Calculated properties

We ran r2SCAN on Na2Dy2B2TeO10 (P2_1/c) and found that its RMS atomic displacement (Na, a axis, 298 K) is 0.122 angstrom, its rms displacement of Na along the b axis at 298 K is 0.119 angstrom, its rms displacement of Na along c at 298 K is 0.146 angstrom, its RMS atomic displacement (Dy, a axis, 298 K) is 0.068 angstrom, its rms displacement of Dy along the b axis at 298 K is 0.064 angstrom and its rms displacement of Dy along c at 298 K is 0.063 angstrom.